Within r2SCAN+U, Co₂Fe₃Sb(PO₄)₆ [P1] is found to have an abs(m_spin) on Co (SOC) of 2.67 μB, an abs(m_spin) on Fe (SOC) of 4.02 μB and a net spin magnetic moment including spin–orbit interaction of 1.00 μB per formula unit.
La3Co3Zn [Cmcm] was studied in r2SCAN meta-GGA, where its La 5d partial density of states at the Fermi level per eV per La atom equals 0.69, its La 4f partial density of states at the Fermi level per eV per La atom equals 0.089, its Co 3d partial density of states at the Fermi level per eV per Co atom equals 0.48 and its Zn 3d partial density of states at the Fermi level per eV per Zn atom equals 0.011.
Within DD-RSH-CAM, a Ge_{Sn} center in SnGe₃O₈ [Immm] is found to have a zero-phonon line for electron capture in charge state +1 of 3.62 eV, a lattice relaxation energy for electron capture by the +1 charge state of 1.50 eV, an avg. phonon energy (e⁻ capture at q = +1) of 61 meV, a lower-bound estimate of the Huang–Rhys parameter S for electron trapping in charge state +1 of 24.5, a classical electron capture barrier for charge state +1 of 0.75 eV and a photoluminescence peak energy for radiative recombination of a conduction-band electron with the defect in charge state +1 of 2.12 eV.
the GaN/Si₀.₇Y₀.₃O₁.₃₅N₀.₃₄ interface was studied in r2SCAN with hybrid band edges (remark: a learned potential made the glass), where its VBM of GaN relative to Si₀.₇Y₀.₃O₁.₃₅N₀.₃₄ equals 0.472 eV.